Computed values

Q: What does SevenNet-l3i5+D3(BJ) (machine-learned potential) give for fluorite-type silica?
A: The unit cell volume (Z = 4) is 94.62 Å³.

Task: estimate the PBEsol result for Sc₂AsSbO₈ in #65.
Answer: unit cell volume 269.9 Å³, number of atoms in the cell 24 and volume per atom 11.25 Å³